First-principles data

| Compound | Symmetry | System | Method | Result |
|---|---|---|---|---|
| PdNaRb$_{2}$F$_{6}$ | I4/mmm, tetragonal | - | HSE | max abs(m) in Pd atomic spheres 0.62 Bohr magnetons; max abs(m) in F atomic spheres 0.12 Bohr magnetons |
| RbGe$_{3}$As$_{3}$ | Pnma, orthorhombic | atoms: as cut | G0W0@r²SCAN | theoretical G₀W₀ quasiparticle band gap 1.36 eV |
| YTiBr6 | R3 | - | rVV10 | E$_{form}$ -1.83 eV/atom |
| lanthanum niobate (LaNbO$_{4}$) | P4/nbm, tetragonal | - | Hartree-Fock | lowest Γ-point phonon frequency excluding acoustic modes (imaginary reported as negative) 63.53 cm^-1 |
| AuSeO$_{3}$Cl | P$\bar{1}$, triclinic | N-for-O substitution, crystallographic site 2i, (x, y, z) = (0.09, 0.0, 0.68) | r²SCAN+rVV10 with HSE06 band edges | unpaired electron count at charge +1 0.00; unpaired electron count at charge 0 1; unpaired electron count at charge -1 0.00 |
| Gd$_{4}$Po$_{3}$S$_{4}$ | C2/m, monoclinic | - | r²SCAN+rVV10 | energy above the hull (EAH) 0.0 meV/atom; atomisation energy per atom 5.21 eV/atom; density 7.20 g/cm3; formation energy E$_{f}$ calculated with spin–orbit coupling (SOC) -1.821 eV/atom |
| Cu4HfZrSe6 | Pm | +1.6% uniaxial strain along [010], other dimensions held | r²SCAN+D3(BJ) | energy relative to the unstrained structure 2.000 meV/atom; longitudinal stress in uniaxial tension (+) or compression (−) 1.986 GPa |
| SnTiF$_{6}$ | C2/m, monoclinic | - | r²SCAN | E$_{form}$ -3.17 eV/atom |